Q: What does GGA-PBEsol give for ZrNbCo2Sn2 (P-4m2, tetragonal) (remark: the magnetic order is undecided)?
A: The total magnetic moment per formula unit is 0.46 μB.

Task: estimate the r²SCAN result for Ti4Os5Ge (P2_1/m, monoclinic).
Answer: total magnetic moment per formula unit 0.00 μB

Q: What does r2SCAN+rVV10 give for Rb2Pt2Ge (R-3m, rhombohedral)?
A: The total magnetic moment per formula unit is 0.00 μB.

Q: What does HSE give for NaLiVF6 (P312, trigonal) (remark: another spin order may be lower)?
A: The total magnetic moment per formula unit is 1.00 μB.

Q: What does r²SCAN give for MgAu5 (Cmmm, orthorhombic)?
A: The total magnetic moment per formula unit is 0.00 μB.

Q: What does HSE give for Ba2AsI (R-3m, rhombohedral)?
A: The total magnetic moment per formula unit is 0.00 μB.

Task: estimate the r²SCAN result for Ba4Sc3O10 (I4/mmm) (remark: the magnetic order is undecided).
Answer: total magnetic moment per formula unit 3.00 μB

Task: estimate the r²SCAN result for Ti8FeRh3 (P4/mmm) (remark: the magnetic order is undecided).
Answer: total magnetic moment per formula unit 0.15 μB

Task: estimate the SCAN result for FeRhAsBi (P3m1) (remark: not the ground state).
Answer: total magnetic moment per formula unit 2.87 μB

Task: estimate the r2SCAN+U result for ZnCoGeO4 (P4_122, tetragonal).
Answer: total magnetic moment per formula unit 0.00 μB

Q: What does r²SCAN give for YUO4 (I41/amd)?
A: The total magnetic moment per formula unit is 1.00 μB.

Task: estimate the r²SCAN result for HfCr3C2N2 (R-3m, rhombohedral) (remark: not the ground state).
Answer: total magnetic moment per formula unit 7.46 μB

Q: What does r2SCAN+rVV10 give for Mn2TiS6 (C2/m, monoclinic)?
A: The total magnetic moment per formula unit is 0.00 μB.

Q: What does AM05 give for Mg5NiO6 (C2/m, monoclinic) (remark: other calculations of this phase find no net moment)?
A: The total magnetic moment per formula unit is 2.04 μB.

Task: estimate the HSE result for CoS2O7 (P-1, triclinic) (remark: another spin order may be lower).
Answer: total magnetic moment per formula unit 3.0 μB

Task: estimate the r²SCAN result for K2TiH6 (R32, rhombohedral).
Answer: total magnetic moment per formula unit 0.00 μB

Q: What does r²SCAN give for Sc8OsCu2 (C2/m, monoclinic)?
A: The total magnetic moment per formula unit is 0.00 μB.

Q: What does r²SCAN give for Co3Ni4Sn4 (P3m1, trigonal) (remark: another spin order may be lower)?
A: The total magnetic moment per formula unit is 4.31 μB.

Task: estimate the r2SCAN+rVV10 result for V2P4S13 (P-1, triclinic).
Answer: total magnetic moment per formula unit 0.00 μB

Q: What does revPBE give for FeZnO2 (C2/m, monoclinic) (remark: not the ground state)?
A: The total magnetic moment per formula unit is 0.00 μB.

Task: estimate the r²SCAN result for La2Sc2Si2B (I4/mmm, tetragonal).
Answer: total magnetic moment per formula unit 0.00 μB

Q: What does r2SCANh give for Be3TaN3 (P-6m2, hexagonal)?
A: The total magnetic moment per formula unit is 0.00 μB.

Task: estimate the GGA-PBEsol result for NiVO4 (C2/m).
Answer: total magnetic moment per formula unit 0.55 μB

Q: What does r²SCAN give for Mn3Fe3Ge2 (P-6m2)?
A: The total magnetic moment per formula unit is 10.67 μB.